Simulation summary

1. Pb3Ca2O8 (R-3m, No. 166): a fit to the RPA's screening (on r²SCAN's bands) inverse range of the dielectric screening 1.32 Å⁻¹
2. SrCaPt6Ga4 (P6/mmm): HSE06 (remark: doubtful) density of states within about 0.4 eV of the Fermi energy 0.185 states/eV per atom
3. indium(III) fluoride (Cmcm, No. 63): r²SCAN shifted to the HSE06 gap refractive index extrapolated to infinite wavelength 1.40, high-frequency dielectric constant 1.95, RI at 589 nm 1.40, long-wavelength birefringence 0.000, birefringence Δn at 589 nm 0.001, Abbe no. 72; vs experiment: InF3 (R-3c): refractive index = 1.453 (at 589 nm, only one index listed)
4. spinel Cr2CuTe4(311) slab: r2SCAN surface energy σ 0.62 J/m^2
5. ThTe2I2 (C2/m, No. 12), at 600 K: r²SCAN+rVV10 phononic part of the thermal conductivity for heat flow along the crystallographic a axis 0.43 W m⁻¹ K⁻¹, κph ∥ b 0.60 W m⁻¹ K⁻¹, κph ∥ c 0.27 W m⁻¹ K⁻¹
6. GaPd12Fe3 (P4/mmm, No. 123): r2SCAN volume dependence of the magnetic moment, ∂ln m/∂ln V 0.16, modulus of hydrostatic compression 184 GPa
7. C8H5BrO4 (P-1, No. 2): r²SCAN+rVV10 convex hull distance ΔE_hull 200 meV atom⁻¹, cohesive energy 5.24 eV atom⁻¹, crystal density 2.14 g/cm3
8. GaYCa2O (P4/mmm, No. 123): r2SCAN V/N 21.1 Å^3/atom